When MgZrCo2 (space group P4/mmm) is calculated with r2SCAN, the reflectivity for light of wavelength 450 nm is 49 %, the reflectivity for light of wavelength 550 nm is 54 %, the reflectivity for light of wavelength 633 nm is 58 % and the reflectivity for light of wavelength 650 nm is 58 %.